Calculated properties

formula & symmetry & case & method & remark & result \\
\hline
CuPd$_2$Zr & I4/mmm & - & r2SCAN meta-GGA & - & formation energy per atom -0.61 eV/atom \\
Mo$_4$WNb & Cmmm & - & HSE06 hybrid DFT & - & Debye temperature (elastic) 450.1 K \\
InNi$_5$Si & P4/mmm & - & r2SCAN meta-GGA & - & real part of the dielectric function at 633 nm -8.8; imaginary part of the dielectric constant at a wavelength of 633 nm 17 \\
ordered Cd$_{0.5}$Zn$_{0.5}$Te & Cm & Al$_{\mathrm{Zn}}$ defect, site 2a at 0.75 0 0.25 & r²SCAN+rVV10 with HSE06 band edges & - & (0/+) defect level above the top of the valence band 1.82 eV; (0/+) defect level below the bottom of the conduction band 0.01 eV \\
GdI3 & C2/m & - & r²SCAN+rVV10 & - & total magnetic moment per atom 0.00 μB per atom \\
Ge$_{24}$N$_{31}$H & R3m & - & r2SCAN meta-GGA & - & total magnetic moment per atom 0.00 μB per atom \\
AgSrSbTe$_3$ & P2$_1$/m & - & r²SCAN+rVV10 & - & energy above the convex hull 42 meV atom⁻¹; cohesive energy 3.28 eV/atom; ρ 6.17 g cm⁻³; DFT+SOC formation energy -0.702 eV/atom \\
CrZnMg$_{14}$O$_{16}$ & Pmmm & - & r²SCAN+U & - & conduction-band effective mass along a 0.87 m_0; electron effective mass along c 11 m_0; electron effective mass along b 18 m_0 \\
Al$_4$Ga$_3$LaO$_{12}$ & Cm & - & DFT (PBEsol) & doubtful: the cell and its end members may not have kept one structure & mixing enthalpy with respect to P21/m LaAlO$_3$ and P21/m GaAlO$_3$ 79.58 meV atom⁻¹ \\
Cu5Au6In & P2/m & - & r2SCAN meta-GGA & - & L* (CIELAB colour) 84; a* value 7; CIELAB b* 15; colour coordinate C* (CIELAB) 16 \\
ordered Cd$_{0.75}$Zn$_{0.25}$Se & P$\bar{4}$3m & Li$_{\mathrm{Cd}}$ defect & r²SCAN+rVV10 with HSE06 band edges & further charges may be stable & (−/0) defect level above the top of the valence band 0.13 eV; (−/0) defect level below the bottom of the conduction band 1.57 eV \\
ErDy$_2$Tl$_3$Te$_6$ & C2/m & - & HSE06 hybrid DFT & 4f levels left out & theoretical band gap 0.95 eV \\